Simulation summary

With r²SCAN, we obtain for ScHf2Al9 (space group P4/mmm) an energy above hull of 14 meV/atom, a cohesive energy of 4.53 eV/atom, a states at Fermi level of 0.33 per eV per atom, an unenhanced Sommerfeld coefficient of 9.2 mJ/(mol K²), a density of 5.30 g/cm³ and a formation energy with spin-orbit coupling of -0.438 eV/atom.
Calculations on Hf4GaGeC2 (space group P-6m2) with r²SCAN yield an energy above hull of 33 meV/atom, a cohesive energy of 6.79 eV/atom, a states at Fermi level of 0.31 per eV per atom, an unenhanced Sommerfeld coefficient of 5.76 mJ/(mol K²), a density of 11.41 g/cm³ and a formation energy with spin-orbit coupling of -0.869 eV/atom.
With PBEsol+DMFT, we obtain for SrRuIrAs2 (space group I-4m2) an electronic heat capacity coefficient γ of 4.890 mJ/(mol K²).
With PBEsol+DMFT, we obtain for Ni2AuSn (space group I4/mmm) an electronic heat capacity coefficient γ of 6.384 mJ/(mol K²).
With r²SCAN, we obtain for MgPtTe (space group F-43m) an energy above hull of 78 meV/atom, a cohesive energy of 3.95 eV/atom, a states at Fermi level of 0.13 per eV per atom, an unenhanced Sommerfeld coefficient of 0.96 mJ/(mol K²), a density of 8.98 g/cm³ and a formation energy with spin-orbit coupling of -0.696 eV/atom.
With r²SCAN, we obtain for ErO(OH) (space group P21/m) an isochoric heat capacity (50 K) of 10.8 J/(mol K), an isochoric heat capacity (100 K) of 28.8 J/(mol K), an isochoric heat capacity (200 K) of 56.0 J/(mol K), an isochoric heat capacity (298 K) of 70.4 J/(mol K), an isochoric heat capacity (600 K) of 84.8 J/(mol K) and an isochoric heat capacity (1000 K) of 90.0 J/(mol K).
With a learned potential, quasi-harmonic to first order, at constant pressure, on a structure that the potential relaxed and DFT didn't, we obtain for LiNd4Ga6Al6 (space group Im-3m) a heat capacity at constant pressure at 300 K by a learned potential of 406 J/(mol K).
Calculations on Cu2Ag3Zn4 (space group C2/m) with r²SCAN yield an energy above hull of 66 meV/atom, a cohesive energy of 2.49 eV/atom, a states at Fermi level of 0.23 per eV per atom, an unenhanced Sommerfeld coefficient of 4.86 mJ/(mol K²) and a density of 9.11 g/cm³.
Calculations on Ca2YMgS4 (space group P2/m) with r²SCAN yield an energy above hull of 56 meV/atom, a cohesive energy of 4.89 eV/atom, a states at Fermi level of 0.23 per eV per atom, an unenhanced Sommerfeld coefficient of 4.32 mJ/(mol K²) and a density of 3.16 g/cm³.
Calculations on K3La2YTe6 (space group C2/m) with PET-OMAD-S (machine-learned potential) yield a mean linear thermal expansion coefficient at 300 K of 19.47 10⁻⁶/K, a mean Grüneisen parameter at 300 K of 1.332, a heat capacity at constant pressure at 300 K of 300.8 J/(mol K) and an entropy at 298.15 K of 574.7 J/(mol K).
With r²SCAN, we obtain for SrHfGe2O7 (space group C2) an isochoric heat capacity (50 K) of 37 J/(mol K), an isochoric heat capacity (100 K) of 94 J/(mol K), an isochoric heat capacity (200 K) of 166 J/(mol K), an isochoric heat capacity (298 K) of 205 J/(mol K), an isochoric heat capacity (600 K) of 251 J/(mol K) and an isochoric heat capacity (1000 K) of 265 J/(mol K).
With PBEsol+DMFT, we obtain for niobium disilicide (NbSi2) (space group Cmcm) an electronic heat capacity coefficient γ of 3.201 mJ/(mol K²). Measurements on NbSi2 (P6222) find a Sommerfeld coefficient of 3.45 mJ/(mol K²) (low-temperature specific heat).